Calculated properties

Calculations on Y3Gd5O12 (space group I212121) (at a temperature of 600 K) with r2SCAN yield a median mean free path of heat-carrying phonons of 62 nm, a median group velocity of heat-carrying phonons of 2.9 km/s and a κ-weighted median phonon relaxation time of 19 ps.